First-principles data

crystal, space group, case, functional, result
ordered Sr₀.₂₅Ca₀.₇₅Te, Cmmm, -, r²SCAN+rVV10, maximum phonon frequency 222 1/cm; zone-center wavenumber νLO of the highest longitudinal mode 222 1/cm; ⟨ωph⟩ 119 1/cm; Debye temperature from the first moment of the phonon density of states 228 K; max. phononic bandgap width 0 1/cm; E_ZPE 22.1 meV atom⁻¹
Ba₆CaMg (100) surface, I4/mmm, 9.5 Å thick layer, r²SCAN, DOS within ~0.2 eV of EF 1.465 states/eV per atom